When a neutral H interstitial in LuLaO2 (space group R-3m) (28-atom cell) is calculated with r2SCAN, the largest shift of a host atom is 0.095 Å.
When the neutral H interstitial (H_{i}) in Li2PtF6 (lithium hexafluoroplatinate(IV)) (space group P42/mnm) (36-site supercell) is calculated with r2SCAN, the largest shift of a host atom is 0.537 Å.
When neutral antisite Sr on the Pt sublattice (Sr_{Pt}) (12-fold site) in SrPt3P (space group Pm) (30-site supercell) is calculated with r2SCAN, the largest shift of a host atom is 0.269 Å.
When neutral interstitial Hf (Hf_{i}) in Hf5Sb3 (space group Fmmm) (32-site supercell) is calculated with r2SCAN, the largest shift of a host atom is 1.045 Å.